InGaTe3 [Cmc21] by PET-OMat-S+D3(BJ) (machine-learned potential) → volume of the conventional unit cell 634.7 Å³, number of atoms in the cell 20
TiAg2Al [Fm-3m] by DFT-LDA → volume of the conventional unit cell 249.7 Å³, number of formula units Z 4, volume per atom 15.61 Å³
CaCdOS [P63mc] by SCAN → volume of the conventional unit cell (Z = 2) 155.9 Å³
NaAsSeS [Cc] by r²SCAN → volume of the conventional unit cell 393.1 Å³, number of formula units Z 4
orthorhombic perovskite SmScO3 by r²SCAN → volume of the conventional unit cell (20 atoms) 253.6 Å³, volume per atom 12.68 Å³
Ti2ReCo2Be [P4/mmm] by GGA-PBEsol → volume of the conventional unit cell (Z = 1) 72.84 Å³, volume per atom 12.14 Å³
PbSiGe3C5 [R3m] by GGA-PBEsol → volume of the conventional unit cell (hexagonal axes) 381.5 Å³, number of atoms in the cell 30, volume per atom 12.72 Å³
RaGd2PdO5 [P4/mbm] by r²SCAN → volume of the conventional unit cell (18 atoms) 262.1 Å³, volume per atom 14.56 Å³
CrFePt2 [Pmmm] by PET-OMat-S (machine-learned potential) → volume of the conventional unit cell (Z = 1) 53.52 Å³, volume per atom 13.38 Å³
ZnO [F-43m] by PBE+D3 → volume of the conventional unit cell (Z = 4) 97.42 Å³, volume per atom 12.18 Å³
rhombohedral BaBiO3 by M06-SX → volume of the conventional unit cell (hexagonal axes) 498.8 Å³, number of formula units Z 6
calcium ferrite-type SrIn2O4 by GGA-PBE → volume of the conventional unit cell (28 atoms) 385.0 Å³
Li10Ca2Te3Se4 [P-3m1] by r2SCAN+rVV10 → volume of the conventional unit cell (19 atoms) 409.1 Å³
Hf2ZnAl [P4/mmm] by SOGGA → volume of the conventional unit cell (4 atoms) 70.53 Å³, volume per atom 17.63 Å³
SnTi2MoS8 [P3m1] by PBE+D3(BJ) → volume of the conventional unit cell 226.0 Å³, number of atoms in the cell 12
Cs2NaMnH6 [P-3m1] by AM05 → volume of the conventional unit cell (10 atoms) 196.4 Å³
YSc3InN5 [Imm2] by r²SCAN → volume of the conventional unit cell (Z = 2) 247.4 Å³
ordered Ta0.4Nb0.6C [R-3m] by PET-OMAD-S (machine-learned potential) → volume of the conventional unit cell (hexagonal axes) 329.9 Å³, number of atoms in the cell 30
La5Fe2Te2 [Cmce] by r2SCAN+rVV10 → volume of the conventional unit cell (Z = 4) 1085 Å³, volume per atom 30.13 Å³
CoF3 [C2/c] by r²SCAN → volume of the conventional unit cell 192.0 Å³, number of formula units Z 4
Au3Cl2Br [I4/mmm] by GGA-PBEsol → volume of the conventional unit cell 255.6 Å³, number of formula units Z 2, volume per atom 21.30 Å³
TiWMn [I4mm] by GGA-PBEsol → volume of the conventional unit cell 82.58 Å³, number of formula units Z 2, volume per atom 13.76 Å³
NbAs [I41md] by r²SCAN → volume of the conventional unit cell 140.8 Å³, number of formula units Z 4
TiVC2 [R-3m] by GGA-PBE → volume of the conventional unit cell (hexagonal axes, Z = 3) 114.4 Å³, volume per atom 9.533 Å³